- 2D heterostructure MoTe₂/MoₓW₁₋ₓTe₂ (x = 0.75): r2SCAN+rVV10 with HSE06 band edges (remark: this method failed a lab check: barrier for holes) hole barrier from the lower sheet into the upper 0.108 eV
- CdBr2 on BiOBr: r2SCAN+rVV10 with HSE06 band edges (remark: this method failed a lab check: barrier for holes) hole barrier from the lower sheet into the upper -0.00567 eV
- 2D heterostructure MoₓW₁₋ₓTe₂ (x = 0.25)/WTeS: r2SCAN+rVV10 with HSE06 band edges (remark: this method failed a lab check: barrier for holes) hole barrier from the lower sheet into the upper -1.119 eV
- 2D heterostructure MoSTe/WSe₂: r2SCAN+rVV10 with HSE06 band edges (remark: this method failed a lab check: barrier for holes) hole barrier from the lower sheet into the upper -0.438 eV
- SnS2 on HfS3: r2SCAN+rVV10 with HSE06 band edges (remark: this method failed a lab check: barrier for holes) hole barrier from the lower sheet into the upper 0.789 eV
- 2D heterostructure ZrSSe/PtTeSe: r2SCAN+rVV10 with HSE06 band edges (remark: this method failed a lab check: barrier for holes) hole barrier from the lower sheet into the upper 0.619 eV
- Bi2Te2S on BiOBr: r2SCAN+rVV10 with HSE06 band edges (remark: this method failed a lab check: barrier for holes) hole barrier from the lower sheet into the upper -2.29 eV
- InSe on PdSe2: r2SCAN+rVV10 with HSE06 band edges (remark: this method failed a lab check: barrier for holes) hole barrier from the lower sheet into the upper 0.521 eV
- 2D heterostructure InSe/PtO₂: r2SCAN+rVV10 with HSE06 band edges (remark: this method failed a lab check: barrier for holes) hole barrier from the lower sheet into the upper -1.68 eV
- 2D heterostructure ZnPS₃/arsenene: r2SCAN+rVV10 with HSE06 band edges (remark: this method failed a lab check: barrier for holes) hole barrier from the lower sheet into the upper 1.148 eV
- 2D heterostructure PbO/PtTe₂: r2SCAN+rVV10 with HSE06 band edges (remark: this method failed a lab check: barrier for holes) hole barrier from the lower sheet into the upper 1.07 eV
- 2D heterostructure In2Se3-tet/Sb₂Te₃: r2SCAN+rVV10 with HSE06 band edges (remark: this method failed a lab check: barrier for holes) hole barrier from the lower sheet into the upper 0.184 eV
- 2D heterostructure In2Se3-down/phosphorene: r2SCAN+rVV10 with HSE06 band edges (remark: this method failed a lab check: barrier for holes) hole barrier from the lower sheet into the upper 0.113 eV
- GeI2 on MoS2: r2SCAN+rVV10 with HSE06 band edges (remark: this method failed a lab check: barrier for holes) hole barrier from the lower sheet into the upper 0.032 eV
- 2D heterostructure phosphorene/MoₓW₁₋ₓSe₂ (x = 0.5): r2SCAN+rVV10 with HSE06 band edges (remark: this method failed a lab check: barrier for holes) hole barrier from the lower sheet into the upper -0.077 eV
- 2D heterostructure HfNBr/CdPSe₃: r2SCAN+rVV10 with HSE06 band edges (remark: this method failed a lab check: barrier for holes) hole barrier from the lower sheet into the upper 0.773 eV